{"formula": "BaSr6Ca3", "sg": "P-1", "xc": "DFT-r2SCAN", "hull distance [meV/atom]": 28, "cohesive energy per atom [eV per atom]": 1.89, "Fermi-level density of states [per eV per atom]": 0.99, "bare electronic specific heat coefficient γ [mJ/(mol K²)]": 23.4, "theoretical density [g/cm^3]": 2.43}
{"formula": "YMg2Ni9", "sg": "R-3m", "xc": "DFT-r2SCAN", "Cv(50 K) [J/(mol K)]": 54, "Cv(100 K) [J/(mol K)]": 163, "Cv(200 K) [J/(mol K)]": 251, "Cv(298 K) [J/(mol K)]": 276, "Cv(600 K) [J/(mol K)]": 293, "Cv(1000 K) [J/(mol K)]": 298}
{"formula": "Pd8Al21 in which Co and Zn respectively replace 2 of 16 Pd and 21 of 42 Al atoms", "xc": "DFT-r2SCAN", "remark": "it fails the test of stability", "volume change on formation from the elements [%]": -1.28, "formation energy [eV/atom]": -0.444, "energy above competing phases [eV/atom]": 0.072}
{"formula": "Ag2Cu2AsO6", "sg": "C2/m", "xc": "DFT-r2SCAN", "hull distance [meV/atom]": 43, "cohesive energy per atom [eV per atom]": 3.79, "Fermi-level density of states [per eV per atom]": 0.19, "bare electronic specific heat coefficient γ [mJ/(mol K²)]": 4.8, "theoretical density [g/cm^3]": 6.26}
{"formula": "TbZn2", "sg": "Imma", "xc": "DFT-r2SCAN", "hull distance [meV/atom]": 0.0, "Fermi-level density of states [per eV per atom]": 0.57, "bare electronic specific heat coefficient γ [mJ/(mol K²)]": 4.05, "theoretical density [g/cm^3]": 8.12}
{"formula": "CaCoGe2", "sg": "Cmcm", "xc": "DFT-r2SCAN", "hull distance [meV/atom]": 44, "cohesive energy per atom [eV per atom]": 4.06, "Fermi-level density of states [per eV per atom]": 0.55, "bare electronic specific heat coefficient γ [mJ/(mol K²)]": 5.20, "theoretical density [g/cm^3]": 5.59}
{"formula": "BaSr2PtO6", "sg": "P21/c", "xc": "DFT-r2SCAN", "hull distance [meV/atom]": 110, "cohesive energy per atom [eV per atom]": 4.85, "Fermi-level density of states [per eV per atom]": 0.46, "bare electronic specific heat coefficient γ [mJ/(mol K²)]": 10.9, "theoretical density [g/cm^3]": 6.39, "formation energy with SOC [eV per atom]": -2.034}
{"formula": "ZrRhIrIn", "sg": "F-43m", "xc": "DFT-r2SCAN", "hull distance [meV/atom]": 39, "cohesive energy per atom [eV per atom]": 5.92, "Fermi-level density of states [per eV per atom]": 0.69, "bare electronic specific heat coefficient γ [mJ/(mol K²)]": 6.48, "theoretical density [g/cm^3]": 12.17, "formation energy with SOC [eV per atom]": -0.751}
{"formula": "Pd4Cu2Ag3", "sg": "C2/m", "xc": "DFT-r2SCAN", "hull distance [meV/atom]": 54, "cohesive energy per atom [eV per atom]": 3.69, "Fermi-level density of states [per eV per atom]": 0.44, "bare electronic specific heat coefficient γ [mJ/(mol K²)]": 9.27, "theoretical density [g/cm^3]": 10.81}
{"formula": "Co4Ni", "sg": "I4/m", "xc": "DFT-r2SCAN", "Cv(50 K) [J/(mol K)]": 19.5, "Cv(100 K) [J/(mol K)]": 66.5, "Cv(200 K) [J/(mol K)]": 105.0, "Cv(298 K) [J/(mol K)]": 115.0, "Cv(600 K) [J/(mol K)]": 122.0, "Cv(1000 K) [J/(mol K)]": 124.0}
{"formula": "SiS2-type beryllium diiodide (BeI2)", "xc": "r²SCAN+rVV10", "Cv(50 K) [J/(mol K)]": 34.5, "Cv(100 K) [J/(mol K)]": 47.1, "Cv(200 K) [J/(mol K)]": 60.9, "Cv(298 K) [J/(mol K)]": 67.2, "Cv(600 K) [J/(mol K)]": 72.6, "Cv(1000 K) [J/(mol K)]": 74.1, "measured": "BeI2 (phase not stated): heat capacity 71.1 J/(mol K) (298 K)"}
{"formula": "FeVSe2", "sg": "P-4m2", "xc": "r²SCAN+rVV10", "vibrational entropy S_vib at T = 50 K [J/(mol K)]": 14.8, "vibrational entropy S_vib at T = 100 K [J/(mol K)]": 44.0, "vibrational entropy S_vib at T = 200 K [J/(mol K)]": 94.8, "vibrational entropy S_vib at T = 298 K [J/(mol K)]": 130.0, "vibrational entropy S_vib at T = 600 K [J/(mol K)]": 197.2, "vibrational entropy S_vib at T = 1000 K [J/(mol K)]": 247.6}